DFT results

DD-RSH-CAM run on La2CF2 (space group P-3m1) finished: calculated minimum direct band gap = 1.793 eV
r²SCAN+U run on (001)-oriented beta-CaCr₂O₄ surface, O termination above CaO finished: energy of filled surface states above the top of the valence band = 1.14 eV, onset of empty surface states below the bulk CB edge = 0.61 eV, scalar surface stress ½ Tr f (positive if tensile) = -0.4 N/m
HSE06 run on monoclinic Y₂VO₅ (space group C2/c) finished: formation enthalpy = -3.32 eV/atom
r²SCAN run on LaEr3S6 (space group P21/m), at 300 K finished: phonon frequency below which 50% of the heat is carried = 42 1/cm, phonon frequency below which 90% of the heat is carried = 102 1/cm
r²SCAN run on orthorhombic Ca₂LaRh₂ (space group Immm) finished: elastic tensor component C44 = 12.8 GPa, elastic tensor component C55 = 32.8 GPa, elastic tensor component C66 = 16.1 GPa
r²SCAN run on tetragonal Ba₈Hf₃Sb₄O₂₄ (space group I4/mmm) finished: valence-band hole effective mass within the ab plane = 2.1 m₀, c-axis hole effective mass = 31 m₀
r²SCAN run on Sr2Al2GeO7 (space group P21) finished: root mean square displacement (RMSD) of Ge along the crystallographic a axis at 298 K = 0.068 Å, √⟨u_b²⟩ of Ge at 298 K = 0.067 Å, root mean square atomic displacement (Ge, ∥ c, 298 K) = 0.068 Å, root mean square displacement (RMSD) of O along the crystallographic a axis at 298 K = 0.084 Å, √⟨u_b²⟩ of O at 298 K = 0.093 Å, root mean square atomic displacement (O, ∥ c, 298 K) = 0.093 Å
r²SCAN+rVV10 run on KLa4Te5 (space group Immm) finished: interband ε_2 at 0.5 eV = 6.3, interband ε_2 at 0.75 eV = 22, interband ε_2 at 1 eV = 6.3, interband ε_2 at 1.25 eV = 3.2, interband ε_2 at 1.5 eV = 2.3, interband ε_2 at 2 eV = 3.0
r²SCAN run on VSn (space group P6/mmm), +2% biaxial strain in the (10-10) plane, other dimensions held finished: ⟨d_NN⟩ = 2.769 Å, distance from vanadium to the closest atom in its first coordination shell = 2.733 Å, longest V–X distance (X = first-shell neighbor) = 2.843 Å
PBEsol run on trigonal Zr₆Ge₂N (space group P3̄1m), (112̄0) biaxial strain, ε = -1% finished: volume per atom = 19.7 Å³/atom
PBEsol run on low-temperature orthorhombic La₂NiO₄, under an applied pressure of 2.5 GPa finished: net spin moment = 0.08 Bohr magnetons per atom
PBEsol run on triclinic CaAg₂SiS₃Se (space group P1) finished: Debye temperature Θ_D from the average sound velocity = 202.6 K
r²SCAN run on AgIn3Sn2S8 (space group R3m) finished: DOS at E_F = 0.050 per eV per atom
r²SCAN+rVV10 run on orthorhombic Sr₅Ga₂P₆ (space group Pbam) finished: per-atom electron population of the occupied Ga(4s) states = 1.1, centre of gravity of the occupied Ga 4s states with respect to the top of the valence band = -7.47 eV, per-atom electron population of the occupied Ga(4p) states = 2.0, per-atom electron population of the occupied P(3p) states = 4.4, centre of gravity of the occupied P 3p states with respect to the top of the valence band = -2.37 eV
r²SCAN+rVV10 run on monoclinic PdSO₃ (space group P2₁/m) finished: energy above hull (E_hull) = 53 meV per atom, cohesive energy (E_coh) = 4.20 eV/atom, density = 4.44 g/cm^3
r²SCAN+rVV10 run on Ag3SbTe3 (space group R-3) finished: d_NN(Ag–Te) = 2.81 Å, d_NN(Sb–Te) = 3.05 Å
r²SCAN run on (112̄0)-oriented rhombohedral Cd₃HgS₂Se₂ surface (space group R3m), 6.3 Å thick film finished: surface IP = 5.90 eV
r²SCAN run on monoclinic BaTa₅Ni₃ (space group C2/m) (remark: the magnetic order is undecided) finished: largest atomic magnetic moment = 0.14 μB, J_s = 0.00 T, modulus of the electron spin polarization P(E_F) = 2 %
r²SCAN run on tetragonal YPd₂Ga₂ (space group I4/mmm) finished: unscreened intraband plasma energy = 6.36 eV, smallest eigenvalue of the unscreened plasma frequency tensor = 4.42 eV, position of the lowest plasmon resonance = 12.72 eV, Q_LSP (−ε′/ε″) at 633 nm = 1.2, solar absorptance of an opaque sample = 29 %, visible light transmission (VLT) through a 10 nm film = 43 %
r²SCAN+U run on monoclinic V₃O₇ (space group C2/c) (remark: the magnetic order is undecided) finished: largest atomic magnetic moment = 0.71 μB, J_s = 0.10 T, FM stabilisation energy against the most favourable competing order = 0.0 meV per magnetic atom
r²SCAN+rVV10 with HSE06 band edges run on rhombohedral SnSb₂Te₄(0001)/cubic AlP(110) heterointerface finished: VBM of SnSb₂Te₄ relative to AlP = 0.79 eV, CBM of SnSb₂Te₄ relative to AlP = -1.26 eV
PBEsol run on cubic NiGe₂ (space group Fm3̄m) (remark: without LO-TO splitting) finished: top zone-centre optical mode = 208 1/cm
r²SCAN run on tetragonal MoPt₆Ga (space group P4/mmm) finished: site-projected magnetic moment of Mo = 0.91 μB
r²SCAN run on monoclinic Pd₂Se (space group C2/c) finished: compression modulus = 131 GPa